Computed values

ζ-Fe2N-type V2C(010) on hexagonal BN(0001) / r²SCAN+rVV10 / shortest interatomic distance across the interface 2.19 Å / dipole potential step across the interface 0.35 eV
In2Al4N3P3 (space group Cm) / HSE06 / calculated energy band gap 0.60 eV
α-FeSi2 on Si(111), with segregated Te / r²SCAN with HSE06 band edges (remark: this method failed its lab check) / Φ_Bn 0.38 eV / Φ_Bp 0.74 eV
Sc(Se2O6)(SeO3) (space group No. 9) / r2SCAN / Sc 3d projected DOS at the Fermi level (states/eV per Sc atom) 0.009 / Se 4p projected DOS at the Fermi level (states/eV per Se atom) 0.020 / O 2p projected DOS at the Fermi level (states/eV per O atom) 0.029
ThCu2Ge2 (space group No. 139) / r2SCAN / interband ε_2 averaged over 800–2500 nm 27
YWC2 (space group No. 62) / HSE06 + spin-orbit coupling / intrinsic S_bb(300 K) 5 μV/K / intrinsic S_bb(600 K) 9 μV/K / intrinsic S_bb(900 K) 10 μV/K
calcium indium sulfide (CaIn2S4) (space group No. 160) / TM (remark: doubtful: it includes the strain energy of another functional's geometry) / E_f -0.92 eV/atom
VCoPdPt (space group No. 119) / r2SCAN / volume scaling exponent of the magnetic moment 1.83 / bulk modulus −V(∂P/∂V) 193 GPa
BaSn(AsO4)2 (space group No. 12) / r2SCAN / distance between the nearest arsenic and oxygen atoms 1.66 Å / distance between the nearest tin and oxygen atoms 2.01 Å / distance between the nearest barium and oxygen atoms 2.76 Å
ordered Mg0.25Zn0.75O (space group No. 31), mobile electrons / HSE06 + spin-orbit coupling / Seebeck coefficient S at T = 900 K and doping concentration 1e+18 cm⁻³ -479 μV/K / Seebeck coefficient S at T = 900 K and doping concentration 1e+19 cm⁻³ -284 μV/K / Seebeck coefficient S at T = 900 K and doping concentration 1e+20 cm⁻³ -116 μV/K
Hg3BeSe4 (space group No. 121) / r²SCAN + spin-orbit coupling (remark: The undoped crystal's own electrons and holes change the coefficient by 10 μV/K or more up to 10¹⁹ per cm³ at 600 K and up to 10¹⁹ at 900 K, and the second set's often at heavier doping and lower temperature too. Those values, of which some even have their sign reversed, hang on the gap, and on giving electrons and holes the same relaxation time. r2SCAN usually makes a gap too narrow. HSE06 gives these bands a gap of 0.71 eV) / σ/τ (undoped, 300 K) 0.0087 ×10¹⁸ per Ω m s / σ/τ (undoped, 600 K) 0.26 ×10¹⁸ per Ω m s / σ/τ (undoped, 900 K) 0.95 ×10¹⁸ per Ω m s
ScBi2SbS6 (space group No. 1), uniaxial strain ∥ [001]: -2.4% / PBEsol / softest optical mode frequency at q = 0 (negative if unstable) 35.01 1/cm / mean high-frequency relative permittivity 11.46 / zero-frequency electronic refractive index (directional average) 3.385